Task: estimate the r2SCAN meta-GGA result for BaCuSF (P4/nmm).
Answer: rms thermal displacement of F atoms parallel to c at 298 K 0.112 Å and u_rms of F perpendicular to c at 298 K 0.103 Å

Q: What does r2SCAN meta-GGA give for SrSc3(BO3)4 (R32)?
A: The rms thermal displacement of Sr atoms parallel to c at 298 K is 0.097 Å, the u_rms of Sr perpendicular to c at 298 K is 0.098 Å, the rms thermal displacement of Sc atoms parallel to c at 298 K is 0.083 Å, the u_rms of Sc perpendicular to c at 298 K is 0.073 Å, the rms thermal displacement of B atoms parallel to c at 298 K is 0.087 Å and the u_rms of B perpendicular to c at 298 K is 0.074 Å.

Task: estimate the r2SCAN meta-GGA result for ZrNi2Al5 (I4/mmm).
Answer: rms thermal displacement of Zr atoms parallel to c at 298 K 0.056 Å, u_rms of Zr perpendicular to c at 298 K 0.054 Å, rms thermal displacement of Ni atoms parallel to c at 298 K 0.073 Å, u_rms of Ni perpendicular to c at 298 K 0.075 Å, rms thermal displacement of Al atoms parallel to c at 298 K 0.078 Å and u_rms of Al perpendicular to c at 298 K 0.072 Å

Q: What does r2SCAN+U give for BaV6O11 (Cmcm, no. 63)?
A: The root-mean-square displacement of oxygen atoms along a at 298 K is 0.076 Å, the square root of the b-axis mean-square displacement of O at 298 K is 0.077 Å and the rms thermal displacement of O atoms parallel to c at 298 K is 0.072 Å.

Q: What does r2SCAN meta-GGA give for monoclinic libethenite (copper hydroxide phosphate)?
A: The root-mean-square displacement of copper atoms along a at 298 K is 0.099 Å, the square root of the b-axis mean-square displacement of Cu at 298 K is 0.116 Å, the rms thermal displacement of Cu atoms parallel to c at 298 K is 0.095 Å, the root-mean-square displacement of hydrogen atoms along a at 298 K is 0.192 Å, the square root of the b-axis mean-square displacement of H at 298 K is 0.128 Å and the rms thermal displacement of H atoms parallel to c at 298 K is 0.165 Å.

Q: What does r2SCAN meta-GGA give for CaZnPF (P4/nmm, no. 129)?
A: The rms thermal displacement of Ca atoms parallel to c at 298 K is 0.099 Å, the u_rms of Ca perpendicular to c at 298 K is 0.095 Å, the rms thermal displacement of Zn atoms parallel to c at 298 K is 0.111 Å, the u_rms of Zn perpendicular to c at 298 K is 0.093 Å, the rms thermal displacement of P atoms parallel to c at 298 K is 0.090 Å and the u_rms of P perpendicular to c at 298 K is 0.088 Å.

Task: estimate the r2SCAN+U result for BaLa2Cr2O7 (I4/mmm).
Answer: rms thermal displacement of Ba atoms parallel to c at 298 K 0.065 Å, u_rms of Ba perpendicular to c at 298 K 0.070 Å, rms thermal displacement of La atoms parallel to c at 298 K 0.056 Å, u_rms of La perpendicular to c at 298 K 0.071 Å, rms thermal displacement of Cr atoms parallel to c at 298 K 0.059 Å and u_rms of Cr perpendicular to c at 298 K 0.051 Å

Task: estimate the r2SCAN meta-GGA result for 4H-germanium (P6_3/mmc, no. 194).
Answer: rms thermal displacement of Ge atoms parallel to c at 298 K 0.083 Å and u_rms of Ge perpendicular to c at 298 K 0.085 Å

Q: What does r2SCAN meta-GGA give for Ga4SiO8 (C2/m, no. 12)?
A: The root-mean-square displacement of oxygen atoms along a at 298 K is 0.074 Å, the square root of the b-axis mean-square displacement of O at 298 K is 0.065 Å and the rms thermal displacement of O atoms parallel to c at 298 K is 0.075 Å.

Task: estimate the r2SCAN+U result for Na3CrCl6 (P-31c).
Answer: rms thermal displacement of Na atoms parallel to c at 298 K 0.170 Å, u_rms of Na perpendicular to c at 298 K 0.160 Å, rms thermal displacement of Cr atoms parallel to c at 298 K 0.130 Å, u_rms of Cr perpendicular to c at 298 K 0.123 Å, rms thermal displacement of Cl atoms parallel to c at 298 K 0.158 Å and u_rms of Cl perpendicular to c at 298 K 0.158 Å

Q: What does r2SCAN meta-GGA give for LaB2C2 (P4/mbm, no. 127)?
A: The rms thermal displacement of La atoms parallel to c at 298 K is 0.064 Å, the u_rms of La perpendicular to c at 298 K is 0.064 Å, the rms thermal displacement of B atoms parallel to c at 298 K is 0.078 Å, the u_rms of B perpendicular to c at 298 K is 0.057 Å, the rms thermal displacement of C atoms parallel to c at 298 K is 0.082 Å and the u_rms of C perpendicular to c at 298 K is 0.055 Å.

Q: What does r2SCAN meta-GGA give for LiSr3TaO6 (R-3c, no. 167)?
A: The rms thermal displacement of Li atoms parallel to c at 298 K is 0.139 Å, the u_rms of Li perpendicular to c at 298 K is 0.267 Å, the rms thermal displacement of Sr atoms parallel to c at 298 K is 0.080 Å, the u_rms of Sr perpendicular to c at 298 K is 0.081 Å, the rms thermal displacement of Ta atoms parallel to c at 298 K is 0.068 Å and the u_rms of Ta perpendicular to c at 298 K is 0.065 Å.

Task: estimate the r2SCAN meta-GGA result for Gd2O2Se (gadolinium oxyselenide) (P-3m1, no. 164).
Answer: rms thermal displacement of Gd atoms parallel to c at 298 K 0.066 Å, u_rms of Gd perpendicular to c at 298 K 0.064 Å, rms thermal displacement of O atoms parallel to c at 298 K 0.075 Å, u_rms of O perpendicular to c at 298 K 0.077 Å, rms thermal displacement of Se atoms parallel to c at 298 K 0.069 Å and u_rms of Se perpendicular to c at 298 K 0.076 Å

Task: estimate the r2SCAN+rVV10 result for LiGaBr4 (lithium tetrabromogallate) (P2_1/c, no. 14).
Answer: root-mean-square displacement of lithium atoms along a at 298 K 0.195 Å, square root of the b-axis mean-square displacement of Li at 298 K 0.228 Å, rms thermal displacement of Li atoms parallel to c at 298 K 0.209 Å, root-mean-square displacement of gallium atoms along a at 298 K 0.133 Å, square root of the b-axis mean-square displacement of Ga at 298 K 0.158 Å and rms thermal displacement of Ga atoms parallel to c at 298 K 0.142 Å

Task: estimate the r2SCAN meta-GGA result for SrCa2V2O8 (R-3, no. 148).
Answer: rms thermal displacement of O atoms parallel to c at 298 K 0.097 Å and u_rms of O perpendicular to c at 298 K 0.118 Å

Q: What does r2SCAN+rVV10 give for Sr3Te2S (I4/mmm, no. 139)?
A: The rms thermal displacement of Sr atoms parallel to c at 298 K is 0.105 Å, the u_rms of Sr perpendicular to c at 298 K is 0.114 Å, the rms thermal displacement of Te atoms parallel to c at 298 K is 0.100 Å, the u_rms of Te perpendicular to c at 298 K is 0.097 Å, the rms thermal displacement of S atoms parallel to c at 298 K is 0.096 Å and the u_rms of S perpendicular to c at 298 K is 0.127 Å.

Task: estimate the r2SCAN+U result for Mg6ZnVO8 (P4/mmm, no. 123).
Answer: rms thermal displacement of O atoms parallel to c at 298 K 0.065 Å and u_rms of O perpendicular to c at 298 K 0.065 Å

Q: What does r2SCAN meta-GGA give for LiH2PO4 (Pna21)?
A: The root-mean-square displacement of lithium atoms along a at 298 K is 0.122 Å, the square root of the b-axis mean-square displacement of Li at 298 K is 0.117 Å, the rms thermal displacement of Li atoms parallel to c at 298 K is 0.120 Å, the root-mean-square displacement of hydrogen atoms along a at 298 K is 0.165 Å, the square root of the b-axis mean-square displacement of H at 298 K is 0.158 Å and the rms thermal displacement of H atoms parallel to c at 298 K is 0.164 Å.

Task: estimate the r2SCAN meta-GGA result for Zn2Sn2AsP3 (C2, no. 5).
Answer: root-mean-square displacement of arsenic atoms along a at 298 K 0.090 Å, square root of the b-axis mean-square displacement of As at 298 K 0.089 Å, rms thermal displacement of As atoms parallel to c at 298 K 0.091 Å, root-mean-square displacement of phosphorus atoms along a at 298 K 0.089 Å, square root of the b-axis mean-square displacement of P at 298 K 0.090 Å and rms thermal displacement of P atoms parallel to c at 298 K 0.089 Å

Q: What does r2SCAN meta-GGA give for Ca5Zr3F22 (P21212)?
A: The root-mean-square displacement of fluorine atoms along a at 298 K is 0.102 Å, the square root of the b-axis mean-square displacement of F at 298 K is 0.108 Å and the rms thermal displacement of F atoms parallel to c at 298 K is 0.111 Å.

Q: What does r2SCAN meta-GGA give for Mg3MoO6 (R-3, no. 148)?
A: The rms thermal displacement of Mg atoms parallel to c at 298 K is 0.081 Å, the u_rms of Mg perpendicular to c at 298 K is 0.080 Å, the rms thermal displacement of Mo atoms parallel to c at 298 K is 0.067 Å, the u_rms of Mo perpendicular to c at 298 K is 0.064 Å, the rms thermal displacement of O atoms parallel to c at 298 K is 0.082 Å and the u_rms of O perpendicular to c at 298 K is 0.079 Å.

Task: estimate the r2SCAN meta-GGA result for Ba2Mg2As2O (C2/m, no. 12).
Answer: root-mean-square displacement of arsenic atoms along a at 298 K 0.097 Å, square root of the b-axis mean-square displacement of As at 298 K 0.087 Å, rms thermal displacement of As atoms parallel to c at 298 K 0.092 Å, root-mean-square displacement of oxygen atoms along a at 298 K 0.080 Å, square root of the b-axis mean-square displacement of O at 298 K 0.144 Å and rms thermal displacement of O atoms parallel to c at 298 K 0.137 Å

Task: estimate the r2SCAN meta-GGA result for Sr2Bi2Ti2OF2 (I4/mmm, no. 139).
Answer: rms thermal displacement of Sr atoms parallel to c at 298 K 0.111 Å, u_rms of Sr perpendicular to c at 298 K 0.090 Å, rms thermal displacement of Bi atoms parallel to c at 298 K 0.078 Å, u_rms of Bi perpendicular to c at 298 K 0.088 Å, rms thermal displacement of Ti atoms parallel to c at 298 K 0.091 Å and u_rms of Ti perpendicular to c at 298 K 0.083 Å

Q: What does r2SCAN meta-GGA give for Sr4RhNbO8 (Cmmm, no. 65)?
A: The root-mean-square displacement of strontium atoms along a at 298 K is 0.092 Å, the square root of the b-axis mean-square displacement of Sr at 298 K is 0.068 Å, the rms thermal displacement of Sr atoms parallel to c at 298 K is 0.092 Å, the root-mean-square displacement of rhodium atoms along a at 298 K is 0.047 Å, the square root of the b-axis mean-square displacement of Rh at 298 K is 0.057 Å and the rms thermal displacement of Rh atoms parallel to c at 298 K is 0.048 Å.

Q: What does r2SCAN meta-GGA give for MgGa2TeO6 (C2/c, no. 15)?
A: The root-mean-square displacement of magnesium atoms along a at 298 K is 0.089 Å, the square root of the b-axis mean-square displacement of Mg at 298 K is 0.079 Å, the rms thermal displacement of Mg atoms parallel to c at 298 K is 0.076 Å, the root-mean-square displacement of gallium atoms along a at 298 K is 0.070 Å, the square root of the b-axis mean-square displacement of Ga at 298 K is 0.080 Å and the rms thermal displacement of Ga atoms parallel to c at 298 K is 0.068 Å.

Q: What does r2SCAN+rVV10 give for ScPS4 (P-1)?
A: The root-mean-square displacement of sulfur atoms along a at 298 K is 0.107 Å, the square root of the b-axis mean-square displacement of S at 298 K is 0.120 Å and the rms thermal displacement of S atoms parallel to c at 298 K is 0.131 Å.

Task: estimate the r2SCAN+U result for FeVMoO7 (P-1, no. 2).
Answer: root-mean-square displacement of iron atoms along a at 298 K 0.079 Å, square root of the b-axis mean-square displacement of Fe at 298 K 0.084 Å, rms thermal displacement of Fe atoms parallel to c at 298 K 0.090 Å, root-mean-square displacement of vanadium atoms along a at 298 K 0.080 Å, square root of the b-axis mean-square displacement of V at 298 K 0.078 Å and rms thermal displacement of V atoms parallel to c at 298 K 0.076 Å

Q: What does r2SCAN meta-GGA give for BiTiSbO6 (P-31c)?
A: The rms thermal displacement of O atoms parallel to c at 298 K is 0.089 Å and the u_rms of O perpendicular to c at 298 K is 0.083 Å.

Q: What does r2SCAN meta-GGA give for Ba2Fe2OSe2F2 (I4/mmm, no. 139)?
A: The rms thermal displacement of Ba atoms parallel to c at 298 K is 0.102 Å, the u_rms of Ba perpendicular to c at 298 K is 0.086 Å, the rms thermal displacement of Fe atoms parallel to c at 298 K is 0.109 Å, the u_rms of Fe perpendicular to c at 298 K is 0.102 Å, the rms thermal displacement of O atoms parallel to c at 298 K is 0.131 Å and the u_rms of O perpendicular to c at 298 K is 0.087 Å.

Task: estimate the r2SCAN meta-GGA result for SrHfWO6 (P-31c, no. 163).
Answer: rms thermal displacement of Sr atoms parallel to c at 298 K 0.079 Å, u_rms of Sr perpendicular to c at 298 K 0.104 Å, rms thermal displacement of Hf atoms parallel to c at 298 K 0.106 Å, u_rms of Hf perpendicular to c at 298 K 0.074 Å, rms thermal displacement of W atoms parallel to c at 298 K 0.091 Å and u_rms of W perpendicular to c at 298 K 0.071 Å

Task: estimate the r2SCAN meta-GGA result for NaBeAs (P63/mmc).
Answer: rms thermal displacement of Na atoms parallel to c at 298 K 0.126 Å, u_rms of Na perpendicular to c at 298 K 0.134 Å, rms thermal displacement of Be atoms parallel to c at 298 K 0.117 Å, u_rms of Be perpendicular to c at 298 K 0.086 Å, rms thermal displacement of As atoms parallel to c at 298 K 0.122 Å and u_rms of As perpendicular to c at 298 K 0.074 Å

Task: estimate the r2SCAN meta-GGA result for MgZnSeS (P3m1).
Answer: rms thermal displacement of Mg atoms parallel to c at 298 K 0.119 Å, u_rms of Mg perpendicular to c at 298 K 0.111 Å, rms thermal displacement of Zn atoms parallel to c at 298 K 0.114 Å, u_rms of Zn perpendicular to c at 298 K 0.114 Å, rms thermal displacement of Se atoms parallel to c at 298 K 0.103 Å and u_rms of Se perpendicular to c at 298 K 0.100 Å